{"formula": "MgAg4Zn3", "sg": "Pmm2", "xc": "r2SCAN meta-GGA", "N(EF) [per eV per atom]": 0.26}
{"formula": "CeHf3O8", "sg": "P1, No. 1", "case": "negative charge carriers (e⁻)", "xc": "r²SCAN + spin-orbit coupling", "remark": "The electrons are so heavy that they may hop rather than move in bands, which the calculation assumes", "thermopower S with 1e+18 carriers/cm³ at 900 K [μV/K]": -877, "thermopower S with 1e+19 carriers/cm³ at 900 K [μV/K]": -680, "thermopower S with 1e+20 carriers/cm³ at 900 K [μV/K]": -482, "thermopower S with 1e+21 carriers/cm³ at 900 K [μV/K]": -283}
{"formula": "TaFePt2", "sg": "P4/mmm, No. 123", "xc": "r2SCAN meta-GGA", "ratio of absorption cross-section to particle volume for a small sphere suspended in water at wavelengths of 400 to 700 nm [μm²/μm³]": 10, "ratio of absorption cross-section to particle volume for a small sphere suspended in water at wavelengths of 700 to 1350 nm [μm²/μm³]": 3.0}
{"formula": "ordered Ge0.125Si0.875", "sg": "P2/c, No. 13", "case": "neutral Ge self-interstitial, supercell of 32 atoms", "xc": "HSE06 hybrid DFT", "calculated largest gap near EF [eV]": 0.316, "calculated HOMO-LUMO energy gap ΔEHL [eV]": 0.316}
{"formula": "IrV3O9", "sg": "C2/c, No. 15", "case": "vanadium-site Si, on the 8f position with (x, y, z) = (0.12, 0.1, 0.18)", "xc": "r²SCAN with HSE06 band edges", "remark": "further charges may be stable", "no. of unpaired electrons for defect charge 0": 1, "no. of unpaired electrons for defect charge -1": 0.00}
{"formula": "pyrite-type SnO2", "sg": "Pa-3, No. 205", "xc": "GGA-PBEsol", "remark": "doubtful: two programs disagree under PBEsol", "calculated band gap Eg [eV]": 0.80, "observed": "SnO2 (phase not stated): band gap 3.5 eV (approximate value, undoped n-type)"}
{"formula": "AlB2-type CrB2", "sg": "P6/mmm", "case": "-0.5% uniaxial strain along [0001]", "xc": "GGA-PBEsol", "lattice parameter along the a axis [Å]": 2.990, "unit-cell edge length c [Å]": 2.870, "mass density [g/cm3]": 5.500, "average nearest-neighbor distance [Å]": 1.899, "d_min(B–first shell) [Å]": 1.726, "distance from B to its farthest first-shell neighbor [Å]": 1.726, "observed": "unstrained CrB2 (AlB2 type, P6/mmm): density 5.16 g/cm³ (X-ray); unstrained CrB2 (θ, AlB2 type, P6/mmm): a = 2.969, c = 3.066 Å"}
{"formula": "In3(BF4)2", "sg": "R-3m, No. 166", "xc": "r2SCAN meta-GGA", "partial DOS of In 5s states at EF per eV and In atom": 0.018, "partial DOS of In 5p states at EF per eV and In atom": 0.60, "partial DOS of B 2p states at EF per eV and B atom": 0.001, "partial DOS of F 2p states at EF per eV and F atom": 0.009}
{"formula": "AgGeF6", "sg": "C2/m, No. 12", "xc": "r²SCAN+rVV10", "conduction-band effective mass at 5° from the normal to the (001) plane [m_0]": 5.9, "me* along b [m_0]": 15, "electron mass 5° off the a-axis [m_0]": 15}
{"formula": "TiNiCuZn", "sg": "F-43m, No. 216", "xc": "r2SCAN meta-GGA", "mean net atomic charge of Ti from Bader analysis [e]": 1.40, "mean net atomic charge of Ni from Bader analysis [e]": -0.79, "mean net atomic charge of Cu from Bader analysis [e]": -0.56, "mean net atomic charge of Zn from Bader analysis [e]": -0.05}
{"formula": "Ba2In", "sg": "Pnma, No. 62", "case": "(001)-oriented surface, Ba-terminated, with In beneath", "xc": "r2SCAN meta-GGA", "work function φ [eV]": 2.21}
{"formula": "MoCr2Rh5", "sg": "I4/mmm, No. 139", "xc": "r2SCAN meta-GGA", "optical dielectric constant (real part, 633 nm)": -18, "imaginary dielectric function ε2(633 nm)": 35}
{"formula": "SrCu2Al5", "sg": "Immm, No. 71", "xc": "r2SCAN meta-GGA", "ratio of absorption cross-section to particle volume for a small sphere suspended in water at wavelengths of 400 to 700 nm [μm²/μm³]": 8.9, "ratio of absorption cross-section to particle volume for a small sphere suspended in water at wavelengths of 700 to 1350 nm [μm²/μm³]": 4.8}
{"formula": "PtSn3S8", "sg": "R-3m", "xc": "r²SCAN+rVV10", "single-crystal elastic constant C11 [GPa]": 148, "single-crystal elastic constant C12 [GPa]": 35.5, "single-crystal elastic constant C13 [GPa]": 10.3, "single-crystal elastic constant C33 [GPa]": 29.0, "single-crystal elastic constant C44 [GPa]": 8.6, "single-crystal elastic constant C14 [GPa]": 3.0}
{"formula": "Zr5Co4Ru", "sg": "P4/mmm, No. 123", "xc": "r2SCAN meta-GGA", "free-carrier plasma energy without interband screening [eV]": 4.22, "minimum Drude plasma frequency over polarization directions [eV]": 3.51, "lowest plasmon excitation energy [eV]": 14.19, "αs (opaque sample) [%]": 48, "fraction of daylight transmitted by a 10-nm-thick film [%]": 24, "hyperbolic window width [eV]": 0.00}
{"formula": "YOsH5", "sg": "Cmcm, No. 63", "xc": "r2SCAN meta-GGA", "energy above the ground-state hull [meV per atom]": 0.0, "atomisation energy per atom [eV per atom]": 3.91, "mass density [g/cm3]": 7.75, "ΔHf (incl. SOC) [eV per atom]": -0.488}